First-principles data

[r²SCAN] Zr4Ir3Pt (Pm): E_hull = 13 meV/atom, atomization energy per atom = 7.24 eV/atom, DOS at the Fermi level = 0.74 per eV per atom, bare linear specific-heat coefficient γb = 14.08 mJ/(mol K²), D_calc = 12.71 g/cm^3, formation enthalpy with spin-orbit coupling = -1.006 eV/atom